{"formula": "rhombohedral Sr-Mg-Al compound Sr₂MgAl", "sg": "R3m, rhombohedral", "xc": "DFT-PBEsol", "theoretical VBM–CBM gap [eV]": 0.00}
{"formula": "tetragonal Ba-Zn-In-Al compound Ba₂ZnIn₃Al₄", "sg": "P4̄m2, tetragonal", "xc": "DFT (r2SCAN)", "lightness (L*)": 82, "CIELAB red-green coordinate a*": 1, "b* value": -2, "C* value in CIELAB color space": 3}
{"formula": "orthorhombic GePd", "case": "(110)-oriented surface, film thickness 6.1 Å", "xc": "SOGGA", "DOS within ~0.2 eV of E_F [states/eV per atom]": 0.480}
{"formula": "P4/nmm ThOS(001)/Fd3̄m MgAl₂O₄(100) interface", "xc": "r2SCAN+rVV10", "shortest distance across the interface [angstrom]": 2.23}
{"formula": "orthorhombic Sr-Cu-Au compound Sr₄Cu₃Au", "sg": "Pmm2, orthorhombic", "xc": "DFT (r2SCAN)", "single-crystal elastic constant C11 [GPa]": 60.7, "single-crystal elastic constant C12 [GPa]": 23.9, "single-crystal elastic constant C13 [GPa]": 23.1, "single-crystal elastic constant C22 [GPa]": 52.7, "single-crystal elastic constant C23 [GPa]": 23.8, "single-crystal elastic constant C33 [GPa]": 39.9}
{"formula": "rhombohedral aluminum lead phosphide (AlPbP)", "sg": "R3m, rhombohedral", "xc": "SevenNet-0 (machine-learned potential)", "lowest optical phonon frequency at Γ (imaginary shown as negative) [cm-1]": 29.83}
{"formula": "monoclinic yttrium cobalt beryllium silicide (Y₂Co₂BeSi)", "sg": "C2/m, monoclinic", "xc": "DFT (r2SCAN)", "V/N [Å3/atom]": 15.6}
{"formula": "trigonal Cl₂F₆Ga₂Pb", "sg": "P3̄m1, trigonal", "xc": "r2SCAN+rVV10", "conduction-band effective mass parallel to the ab plane [mₑ]": 0.65, "electron effective mass m_e* along the c direction [mₑ]": 2.1}
{"formula": "tetragonal Ba-Mg-Pt-Ga compound Ba₂MgPt₄Ga₃", "sg": "P4̄m2, tetragonal", "xc": "DFT (r2SCAN)", "occupation n_4p per Ga atom": 2.3, "DOS-weighted average of E − E_F over occupied Ga 4p states [eV]": -3.25}
{"formula": "In5Ga3S8", "sg": "Pm", "xc": "DFT-PBEsol", "theoretical VBM–CBM gap [eV]": 1.07}
{"formula": "monoclinic scandium platinum germanide (Sc₂PtGe)", "sg": "P2₁/m, monoclinic", "xc": "DFT (r2SCAN)", "resistivity–mean free path product along the worst axis [×10⁻¹⁶ Ω m²]": 294}
{"formula": "LiPrO2", "sg": "P21/c", "case": "interstitial O, in the growth that favours it most", "xc": "r2SCAN with HSE06 band edges", "remark": "further charges may be stable", "energy of defect formation with the Fermi level at the gap centre [eV]": 1.46}
{"formula": "monoclinic sodium aluminum selenide (Na₂Al₂Se₃)", "sg": "C2/m, monoclinic", "xc": "r2SCAN shifted to the HSE06 gap", "refractive index along c* at a wavelength of 589 nm": 2.39, "refractive index n_a at 589 nm": 2.45, "refractive index along the b axis at 589 nm": 2.45}
{"formula": "tetragonal titanium platinum gallium antimonide (Ti₂Pt₂GaSb)", "sg": "I4̄2d, tetragonal", "xc": "hybrid DFT (HSE06)", "theoretical E_g^dir [eV]": 1.42, "theoretical SOC-corrected band gap [eV]": 1.34, "theoretical E_g^dir (with SOC) [eV]": 1.34}
{"formula": "tetragonal Nb-V-Mo compound NbV₅Mo₄", "sg": "P4/mmm, tetragonal", "xc": "DFT (r2SCAN)", "electric field gradient V_zz at Nb [×10²¹ V/m²]": -3.06, "η_Q(Nb)": 0.00, "unsigned quadrupole coupling constant (QCC) of Nb [MHz]": 23.7, "highest-frequency Nb NQR line [MHz]": 3.95}
{"formula": "rhombohedral silver bismuth sulfide (AgBiS₂)", "sg": "R3̄m, rhombohedral", "xc": "DFT (r2SCAN)", "E above hull [meV per atom]": 10, "cohesive energy per atom [eV/atom]": 3.08, "ρ_calc [g/cm^3]": 7.11, "DFT+SOC formation energy [eV/atom]": -0.232, "experiment": "AgBiS2 (phase not stated): density = 7.02 g/cm³ (300 K, X-ray density), formation enthalpy = -118.6 kJ/mol (298 K, EMF)"}